amorphous Hf52Nb22Ti15Al11 oxide | r²SCAN with HSE06's shift (remark: a learned potential made the glass) | calculated Tauc gap energy E_T: 4.338 eV | refractive index at a wavelength of 633 nm: 2.143
amorphous Zr39Al31Hf30 oxide | r²SCAN with HSE06's shift (remark: a learned potential made the glass) | calculated Tauc gap energy E_T: 5.26 eV | refractive index at a wavelength of 633 nm: 2.032
amorphous Ge27Se48S25 | r²SCAN with HSE06's shift (remark: a learned potential made the glass; this method failed a lab check: Tauc gap, between like materials) | calculated Tauc gap energy E_T: 1.916 eV
amorphous scandium aluminum hafnium oxide (Sc0.37Al0.36Hf0.27O1.635) | r²SCAN with HSE06's shift (remark: a learned potential made the glass) | calculated Tauc gap energy E_T: 5.789 eV | refractive index at a wavelength of 633 nm: 1.950
a-Se-Ge-P (25 at.% Ge and 6 at.% P, balance Se) | r²SCAN with HSE06's shift (remark: a learned potential made the glass; this method failed a lab check: Tauc gap, between like materials) | calculated Tauc gap energy E_T: 1.680 eV
a-Sb-Te-As (34 at.% Te and 16 at.% As, balance Sb) | r²SCAN with HSE06's shift (remark: a learned potential made the glass; this method failed a lab check: Tauc gap, between like materials) | calculated Tauc gap energy E_T: 0.343 eV
a-Te-Ge (43 at.% Ge, balance Te) | r²SCAN with HSE06's shift (remark: a learned potential made the glass; this method failed a lab check: Tauc gap, between like materials) | calculated Tauc gap energy E_T: 0.378 eV
amorphous Hf53Ta47 oxide | r²SCAN with HSE06's shift (remark: a learned potential made the glass) | calculated Tauc gap energy E_T: 4.766 eV | refractive index at a wavelength of 633 nm: 2.131
amorphous titanium tantalum niobium barium oxide (Ti0.61Ta0.28Nb0.06Ba0.05O2.12) | r²SCAN with HSE06's shift (remark: a learned potential made the glass) | calculated Tauc gap energy E_T: 4.173 eV | refractive index at a wavelength of 633 nm: 2.276
a-BZrAlSiON (28.1 at.% B, 6.8 at.% Zr, 5.5 at.% Al, 2.1 at.% Si, 35.6 at.% O and 21.8 at.% N) | r²SCAN with HSE06's shift (remark: a learned potential made the glass) | calculated Tauc gap energy E_T: 4.069 eV | refractive index at a wavelength of 633 nm: 1.833
a-Si-Sr-O (cation ratio Si:Sr = 90:10) | r²SCAN with HSE06's shift (remark: a learned potential made the glass) | calculated Tauc gap energy E_T: 7.085 eV | refractive index at a wavelength of 633 nm: 1.496
amorphous Si90Zr10 oxynitride with 20% N | r²SCAN with HSE06's shift (remark: a learned potential made the glass) | calculated Tauc gap energy E_T: 5.061 eV | refractive index at a wavelength of 633 nm: 1.649